DFT results

DFT-r2SCAN run on Cs3K2TcO6 [#12] finished: volume of the conventional unit cell = 463.7 Å³, number of atoms in the cell = 24
rigid-ion Morse (force field) run on ordered Ba0.5Ca0.5TiO3 [#8] (remark: doubtful) finished: volume of the conventional unit cell (20 atoms) = 242.3 Å³, volume per atom = 12.11 Å³
DFT-PBEsol run on Zr3Cu2NiGa3 [#189] finished: volume of the conventional unit cell (Z = 1) = 140.7 Å³
EAM (force field) run on AgPb [Pm-3m] finished: volume of the conventional unit cell = 46.29 Å³, number of formula units Z = 1
DFT-r2SCAN run on Ba2Ca3Al5Si5 [#187] finished: volume of the conventional unit cell = 364.9 Å³, number of formula units Z = 1
SevenNet-0 (machine-learned potential) run on VTaC [#11] finished: volume of the conventional unit cell (6 atoms) = 76.90 Å³, volume per atom = 12.82 Å³
DFT-r2SCAN run on Zn3Cd [#139] finished: volume of the conventional unit cell = 130.7 Å³, number of formula units Z = 2
DFT-PBEsol run on Sc2ZrZn3 [#123] finished: volume of the conventional unit cell (6 atoms) = 107.5 Å³, volume per atom = 17.91 Å³
HSEsol run on delta-MoN [P63mc] finished: volume of the conventional unit cell (Z = 8) = 154.6 Å³
r²SCAN+SOC run on Sc4Sb2PSe [P4/mmm] finished: volume of the conventional unit cell (Z = 1) = 180.7 Å³, volume per atom = 22.59 Å³
DFT-PBE run on Sn3Ge [#156] finished: volume of the conventional unit cell = 132.4 Å³, number of formula units Z = 1, volume per atom = 33.11 Å³
HSE06+D3 run on CuBe2GaTe4 [#121] finished: volume of the conventional unit cell (16 atoms) = 378.7 Å³
PET-OMat-S (machine-learned potential) run on ordered Au4Sn0.5Si0.5 [#111] finished: volume of the conventional unit cell (10 atoms) = 202.4 Å³, volume per atom = 20.24 Å³
MACE-MPA-0 (machine-learned potential) run on stishovite (silicon(IV) oxide) [#136] finished: volume of the conventional unit cell (Z = 2) = 48.73 Å³
DFT-r2SCAN run on Sr2Mg2Pt2Si3Ge [#5] finished: volume of the conventional unit cell = 393.5 Å³, number of formula units Z = 2, volume per atom = 19.68 Å³
DFT-HSE06 run on HfZrNi4 [#216] finished: volume of the conventional unit cell = 328.2 Å³, number of formula units Z = 4
DFT-r2SCAN run on SrTiO3 [Ima2] finished: volume of the conventional unit cell = 239.0 Å³, number of atoms in the cell = 20
r²SCAN+U run on CoRh3O6 [Pnma] finished: volume of the conventional unit cell = 428.8 Å³, number of formula units Z = 4
DFT-r2SCAN run on CaCdSn [#189] finished: volume of the conventional unit cell = 238.3 Å³, number of formula units Z = 3
DFT-r2SCAN run on Ag2Cu3Al5 [#8] finished: volume of the conventional unit cell (Z = 2) = 303.5 Å³
DFT-r2SCAN run on La2Pt9Zn [#65] finished: volume of the conventional unit cell = 444.7 Å³, number of atoms in the cell = 24, volume per atom = 18.53 Å³
DFT-PBEsol run on Ag2HgGeS4 [#121] finished: volume of the conventional unit cell = 358.8 Å³, number of formula units Z = 2
AFQMC run on perovskite KZnF3 [Pm-3m] finished: volume of the conventional unit cell = 66.60 Å³, number of atoms in the cell = 5
MACE-MPA-0 (machine-learned potential) run on Sn4SSe2Te [P4/mmm] finished: volume of the conventional unit cell = 227.1 Å³, number of formula units Z = 1
DFT-r2SCAN run on sodium perchlorate [#121] finished: volume of the conventional unit cell = 157.1 Å³, number of formula units Z = 2
DFT-HSE06 run on V2WNb2 [#166] finished: volume of the conventional unit cell (hexagonal axes) = 232.0 Å³, number of formula units Z = 3
PET-OMat-S (machine-learned potential) run on TiCoPdIn [#129] finished: volume of the conventional unit cell = 122.8 Å³, number of formula units Z = 2, volume per atom = 15.35 Å³
PET-MAD-S 1.6 (machine-learned potential) run on NaInSe2 [#166] finished: volume of the conventional unit cell (hexagonal axes) = 288.2 Å³, number of atoms in the cell = 12, volume per atom = 24.02 Å³
DFT-r2SCAN run on Ag2SiSeTe2 [#36] finished: volume of the conventional unit cell (24 atoms) = 680.8 Å³, volume per atom = 28.37 Å³
DFT (LDA) run on WMo3N4 [#164] finished: volume of the conventional unit cell = 77.92 Å³, number of formula units Z = 1
CHGNet 0.3.0 (machine-learned potential) run on hafnium(IV) oxide [#137] finished: volume of the conventional unit cell (6 atoms) = 68.03 Å³
DFT-PBE run on K2Na3Ag3Se4 [Cm] finished: volume of the conventional unit cell = 695.5 Å³, number of atoms in the cell = 24